Sr2VReS6 (strontium vanadium rhenium sulfide) (Fm-3m)
functional: AM05
unit cell volume (40 atoms): 804.1 Å³

Ca3Co5O10 (calcium cobalt oxide) (P1)
functional: r²SCAN+U
unit cell volume: 192.6 Å³
number of atoms in the cell: 18

FeSeS (Pmn2_1)
functional: PBEsol
unit cell volume: 86.45 Å³
number of formula units Z: 2

Ag3AsO4 (P-43n)
functional: PBEsol
unit cell volume: 226.3 Å³
number of atoms in the cell: 16
volume per atom: 14.14 Å³

NdOCl (P4/nmm)
functional: HSE06
unit cell volume: 111.7 Å³
number of formula units Z: 2
volume per atom: 18.61 Å³

BaGa2Te4 (barium gallium telluride) (P4/nbm)
functional: WC
unit cell volume (Z = 2): 475.5 Å³

Mn3ScO6 (manganese scandium oxide) (Ibca)
functional: r2SCAN
unit cell volume (Z = 8): 864.8 Å³

TiNbGeC (P-6m2)
functional: PBEsol
unit cell volume: 108.0 Å³
number of formula units Z: 2
volume per atom: 13.50 Å³